DFT results

formula & space group & case & method & remark & surface energy [J/m²] \\
\hline
Ir$_4$Pt$_5$ (1 0 0) & I4/mmm & 8.2 Å slab & MACE-MPA-0 (machine-learned potential) & - & 2.2 \\
CaCu$_3$S$_3$ (0001) & R$\bar{3}$ & - & r²SCAN & - & 0.3 \\
Cr3Si-type Mo$_3$Si (2 1 1) & - & - & r²SCAN & - & 2.8 \\
Zr$_3$ZnO (0 0 1) & Cmcm & - & r²SCAN & - & 1.9 \\
V$_5$Pd (1 1 0) & C2/m & 11.4 Å slab & MS-PBEl & doubtful: it includes the strain energy of another functional's geometry & 2.7 \\
Ca$_2$Pt$_2$ZnAl (0 1 0) & Ibam & Ca-terminated, with Pt beneath & r²SCAN & - & 0.6 \\
BaSrDy$_4$O$_8$ (0 1 0) & Pmc2$_1$ & - & r²SCAN & - & 0.9 \\
Zr3NbCo8 & R3m & (01-15) surface & r²SCAN & - & 2.4 \\
Ba$_3$Mg$_2$ (1 0 1) & P4/mmm & 8.4 Å slab & HSE06 & doubtful: it includes the strain energy of another functional's geometry & 0.4 \\
Sb6O13 & Imm2 & (110) surface & r2SCAN+rVV10 & - & 1.0 \\
Ru$_2$ZnAl$_3$ (1 0 1) & P4/mmm & 11.7 Å slab & optB86b-vdW & doubtful: it includes the strain energy of another functional's geometry & 2.5 \\
MnCoPtGa (1 1 0) & F$\bar{4}$3m & 4.2 Å slab & PET-OMat-S (machine-learned potential) & - & 1.6 \\
TiRuRhGa (1 0 0) & F$\bar{4}$3m & terminated by a half layer of RuRh, with TiGa beneath & r²SCAN & - & 2.8 \\
Ba$_2$Ga (0 0 1) & Pnma & - & r2SCAN+rVV10 & - & 0.5 \\
FePdNi$_3$ (1 0 0) & P$\bar{1}$ & 8.2 Å slab & PET-OMat-S (machine-learned potential) & - & 2.1 \\
CaPt$_2$Si$_2$ (1 0 1) & P4/nmm & terminated by a half layer of Ca, with PtSi beneath & r²SCAN & - & 1.2 \\